| formula | space group | theory | result |
|---|---|---|---|
| Cs2 F4 Mg1 | I4/mmm | HSE06 hybrid DFT | calculated Eg (direct) 8.60 eV; calculated fundamental gap including spin–orbit effects 8.44 eV |
| C₈H₁₀O₈ | P2₁/c | HSE06 hybrid DFT | calculated Eg (direct) 3.05 eV; calculated fundamental gap including spin–orbit effects 2.98 eV |
| In1 Na1 Te2 | I4/mcm | HSE06 hybrid DFT | calculated Eg (direct) 1.53 eV |
| Ga1 O3 V1 | R3̄ | r²SCAN+U | calculated Eg (direct) 1.48 eV |
| Ag3 Cs1 S5 Y2 | Cmcm | HSE06 hybrid DFT | calculated Eg (direct) 2.59 eV; calculated fundamental gap including spin–orbit effects 2.59 eV |
| Ag3CrF6 | R-3 | HSE06 hybrid DFT | calculated Eg (direct) 3.08 eV |
| Ba1 Br6 Na2 Sr1 | R3 | r²SCAN+rVV10 | calculated Eg (direct) 5.03 eV |
| Ir2 K3 O6 | R3̄ | HSE06 hybrid DFT | calculated Eg (direct) 1.05 eV |
| ordered Na₁.₅Li₀.₅O | P1̄ | r2SCAN meta-GGA | calculated Eg (direct) 2.61 eV |
| Pu1 S4 Sr1 Tl2 | P2/m | HSE06 hybrid DFT | calculated Eg (direct) 1.10 eV |
| C4H4Mn3O10P2 | P-1 | HSE06 hybrid DFT | calculated Eg (direct) 4.86 eV |
| C₇H₁₂Ag₃N₃O₆S | P1̄ | HSE06 hybrid DFT | calculated Eg (direct) 4.00 eV; calculated fundamental gap including spin–orbit effects 3.83 eV |